Computed values

formula & symmetry & case & theory & remark & result \\
\hline
CsNaV$_2$Cl$_8$ & R$\bar{3}$ & - & r2SCAN+U+rVV10 & - & net magnetization 0.14 T \\
Sc5Pt6In & Immm & - & r²SCAN & - & spectral width of the hyperbolic regime 0.00 eV; mean interband ε″ (800–2500 nm) 39 \\
La$_2$Al$_4$O$_9$ & Pbam & (121) slab & r²SCAN & - & γ$_{surf}$ 1.18 J/m2 \\
Ta8Au & I4/mmm & (001) surface, 3.4 Å film & r²SCAN & - & mean nearest-neighbour distance 2.613 Å; slab thickness d between the centres of the outermost atoms 1.676 Å; minimum distance between any two atoms 2.472 Å \\
amorphous Ti68Bi32 oxide & - & - & r2SCAN+rVV10 & a learned potential made the glass; this method failed its lab check; its conductivities tend to be low & k$_{AF}$ (T = 300 K) 0.878 W/m·K; thermal diffusivity α at room temperature 0.361 mm²/s \\
Ni$_3$Li & Pm$\bar{3}$m & - & MACE-MPA-0 (machine-learned potential) & - & ν (Hill average) 0.325; longitudinal sound speed in the polycrystalline material 5.375 km/s; speed of sound (shear waves, polycrystal) 2.739 km/s; Debye characteristic temperature from elastic data 411.0 K \\
orthorhombic ScGe(001)/hexagonal AlN(10$\bar{1}$0) & - & - & r2SCAN+rVV10 & - & shortest interatomic distance across the interface 2.13 Å; interfacial dipole energy 0.113 eV \\
BaSr$_2$Pd$_2$Cd$_2$ & C2/c & - & r²SCAN & - & formation energy from the elements -0.47 eV/atom \\
LaZn$_3$As$_3$ & Pnma & zinc on the arsenic site ($\mathrm{Zn_{As}}$), growth environment most conducive to this defect, lattice site 4c (0.14, 0.25, 0.57) & r2SCAN with HSE06 band edges & - & ΔE$_f$(q = +3) with the Fermi energy at the VBM 1.66 eV; ΔE$_f$(q = +2) with the Fermi energy at the VBM 1.41 eV; ΔE$_f$(q = +1) with the Fermi energy at the VBM 1.28 eV; ΔE$_f$(q = 0) with the Fermi energy at the VBM 1.63 eV; ΔE$_f$(q = -1) with the Fermi energy at the VBM 2.14 eV; ΔE$_f$(q = -3) with the Fermi energy at the VBM 3.83 eV \\
SrNiSi$_3$ & I4mm & - & r²SCAN & - & principal EFG component V$_{zz}$ at the Sr site 2.48 ×10²¹ V/m²; quadrupole asymmetry parameter for strontium 0.00; abs(C$_Q$) for Sr 18.3 MHz; frequency of the uppermost Sr NQR line 3.05 MHz; principal EFG component V$_{zz}$ at the Ni site -1.69 ×10²¹ V/m²; quadrupole asymmetry parameter for nickel 0.00 \\
Y$_4$NiCu$_3$ & P4/mmm & - & TM & - & average DOS within approximately ±0.2 eV of the Fermi level 0.710 states/eV per atom \\
SrPd$_2$F$_8$ & C2/m & - & r²SCAN & - & elastic tensor component C$_{11}$ 66.1 GPa; elastic tensor component C$_{12}$ 32.7 GPa; elastic tensor component C$_{13}$ 18.5 GPa; elastic tensor component C$_{22}$ 127 GPa; elastic tensor component C$_{23}$ 31.1 GPa; elastic tensor component C$_{33}$ 92.6 GPa \\
BaSrZrTaO$_6$ & P4/nmm & - & HISS+SOC & - & average DOS within approximately ±0.4 eV of the Fermi level 0.177 states/eV per atom \\
hexagonal TaB$_2$(10$\bar{1}$2)/cubic Ag$_2$O(110) & - & - & r2SCAN+rVV10 & this method failed a lab check: work of separation & work per unit area to separate the interface into two free surfaces 4.25 J/m2 \\
YbCo$_3$P$_2$ & Pmmn & - & r²SCAN & - & nearest-neighbour bond length d(Co–P) 2.16 Å; nearest-neighbour bond length d(Yb–P) 2.77 Å; nearest-neighbour bond length d(Yb–Co) 2.81 Å \\
Sc2MgSi2 & P4/mbm & - & r²SCAN & - & worst-axis resistivity scaling figure of merit ρ$_0$ × λ 38.8 ×10⁻¹⁶ Ω m² \\
perovskite CaHfO$_3$ & - & ion: Cu, by: interstitial, directions: 1 & a search for hops corrected in HSE06 (with a learned potential, which alone relaxed some or all structures) & - & HSE06 migration barrier of interstitial Cu along the lowest-energy path 0.51 eV \\
Ag$_4$Al$_3$ & Immm & - & r2SCAN+SOC & - & average DOS within approximately ±0.2 eV of the Fermi level 0.241 states/eV per atom \\
RaB2SnO6 & R-3 & S substituting for O, 1 in 18 & GGA-PBEsol & - & ΔE$_{sub}$ 3.41 eV \\
Mg$_2$MoIr$_5$B$_2$ & P4/mbm & - & r²SCAN & - & ε″ (interband, 0.5 eV) 8.8; ε″ (interband, 0.75 eV) 28; ε″ (interband, 1 eV) 28; ε″ (interband, 1.25 eV) 31; ε″ (interband, 1.5 eV) 26; ε″ (interband, 2 eV) 20 \\
a-Al$_2$O$_3$/Ni$_3$Nb interface & - & - & r2SCAN with HSE06 band edges & a learned potential made the glass; doubtful & p-type Schottky barrier 3.989 eV \\
LaRhTe & F-43m & - & r2SCAN+rVV10 & - & E$_{hull}$ 40 meV/atom; E$_{coh}$ 5.45 eV/atom; ρ$_{calc}$ 8.12 g/cc; ΔH$_f$ (incl. SOC) -1.253 eV/atom \\
MgCu2-type NdPt₂(100) on top of tetragonal Cu₂ZnGeS₄(001) & - & - & r2SCAN+rVV10 & - & shortest interatomic distance across the interface 2.48 Å; interfacial dipole energy -1.25 eV \\
Hf$_4$NiSi & P4/mcc & - & r²SCAN & - & principal EFG component V$_{zz}$ at the Hf site 9.90 ×10²¹ V/m²; quadrupole asymmetry parameter for hafnium 0.21; abs(C$_Q$) for Hf 807 MHz; frequency of the uppermost Hf NQR line 172 MHz; principal EFG component V$_{zz}$ at the Ni site 1.32 ×10²¹ V/m²; quadrupole asymmetry parameter for nickel 0.00 \\